GaRbH₃ (space group Imm2) was studied in r2SCAN shifted to the HSE06 gap, where its a-axis refractive index at 589 nm equals 1.85, its refractive index n_b at 589 nm equals 1.75 and its n (E ∥ c, λ = 589 nm) equals 1.70.

Within r2SCAN+rVV10 shifted to the HSE06 gap, Y₂CaSe₄ (space group P2/m) is found to have a RI at 589 nm (30° from the c axis) of 2.53, a refractive index n_b at 589 nm of 2.64 and a refractive index at 589 nm in a direction 12° from the a axis of 2.69.

RbCO (space group I4/mmm) was studied in r2SCAN shifted to the HSE06 gap, where its n_⊥c (λ = 589 nm) equals 1.60 and its n (E ∥ c, λ = 589 nm) equals 1.98.

TlAgPtH₆ (space group P312) was studied in r2SCAN shifted to the HSE06 gap, where its n_⊥c (λ = 589 nm) equals 2.68 and its n (E ∥ c, λ = 589 nm) equals 2.55.

Within r2SCAN shifted to the HSE06 gap, Pd₂MnZn₂O₈ (space group C2/m) is found to have a refractive index at 589 nm in a direction 4° from the a axis of 2.61, a refractive index n_b at 589 nm of 2.82 and a refractive index (589 nm, nearly ⊥ ab plane) of 2.89.

Tl₅Ag₃P₄S₁₂ (space group C2/c) was studied in r2SCAN+rVV10 shifted to the HSE06 gap, where its refractive index n_b at 589 nm equals 2.70, its refractive index (589 nm, nearly ⊥ ab plane) equals 2.72 and its refractive index at 589 nm in a direction 6° from the a axis equals 2.81.

Within r2SCAN+rVV10 shifted to the HSE06 gap, ordered ZrTe₀.₅S₁.₅ (space group C2/m) is found to have a refractive index n_b at 589 nm of 2.87, a refractive index at 589 nm for light polarized almost perpendicular to the bc plane of 3.50 and a RI at 589 nm (8° from the c axis) of 5.13.

Within r2SCAN+U shifted to the HSE06 gap, Sr2TmWO6 (space group C2/m) is found to have a refractive index at 589 nm in a direction 11° from the a axis of 2.16, a RI at 589 nm (vibration direction 18° from b) of 2.20 and a RI at 589 nm (32° from the c axis) of 2.22.

Within r2SCAN+rVV10 shifted to the HSE06 gap, Cs₂AtBr₇ (space group I4/mmm) is found to have a n_⊥c (λ = 589 nm) of 2.83 and a n (E ∥ c, λ = 589 nm) of 4.84.

Within r2SCAN+rVV10 shifted to the HSE06 gap, C8H13ClN4O3 (space group C2) is found to have a refractive index n_b at 589 nm of 1.54, a refractive index at 589 nm in a direction 29° from the a axis of 1.74 and a RI at 589 nm (47° from the c axis) of 1.76.

Within r2SCAN+rVV10 shifted to the HSE06 gap, C₁₄H₂₆N₂O₈ (space group C2) is found to have a refractive index n_b at 589 nm of 1.52, a refractive index at 589 nm in a direction 19° from the a axis of 1.62 and a RI at 589 nm (19° from the c axis) of 1.70.

Co₅Hf₄Y (space group P4/mmm) was studied in DFT (PBEsol) (remark: doubtful: two programs disagree under PBEsol), where its refractive index at 589 nm equals 3.218, its extinction coefficient k at 589 nm equals 2.938, its refractive index at 193 nm equals 1.419 and its extinction coefficient k at 193 nm equals 2.802.

Within r2SCAN+rVV10 shifted to the HSE06 gap, C₈H₁₆CaO₉P₂ (space group C2/c) is found to have a RI at 589 nm (51° from the c axis) of 1.55, a refractive index n_b at 589 nm of 1.68 and a refractive index at 589 nm in a direction 37° from the a axis of 1.74.

CrTlP₂Se₇ (space group C2) was studied in r2SCAN+rVV10 shifted to the HSE06 gap, where its n (E ∥ c, λ = 589 nm) equals 3.02, its refractive index n_b at 589 nm equals 3.20 and its refractive index at 589 nm normal to the bc plane equals 3.37.

NpBi₂O₆ (space group Pnnm) was studied in r2SCAN shifted to the HSE06 gap, where its a-axis refractive index at 589 nm equals 2.20, its refractive index n_b at 589 nm equals 2.36 and its n (E ∥ c, λ = 589 nm) equals 2.26.

RbNa2BiF6 (space group R3) was studied in r2SCAN shifted to the HSE06 gap, where its n_⊥c (λ = 589 nm) equals 1.55 and its n (E ∥ c, λ = 589 nm) equals 1.52.